Compound & Space group & Functional & Unit cell volume [Å³] & Number of atoms in the cell \\
\hline
LaPd2Ga2 & P4/nmm & DFT-PBE & 200.3 & 10 \\